compound, space group, method, result
BaRh2F12, P-1, r2SCAN+rVV10, mh* (11° from a) 14 m_e; effective mass of holes at 4° to the b-axis 29 m_e
α-P4S5, -, r2SCAN+rVV10, hole mass along the b-axis 3.2 m_e; mh* (16° from a) 3.5 m_e; mh* (16° from c*) 4.7 m_e
tetragonal NiPtTeO6, "P42nm, #102", r2SCAN+U, hole effective mass in the ab plane 7.7 m_e; hole mass parallel to the c-axis 4.9 m_e
SrGeN2, Pbca, DFT (r2SCAN), hole mass along the b-axis 1.4 m_e; mh* along a 3.3 m_e; hole mass parallel to the c-axis 4.0 m_e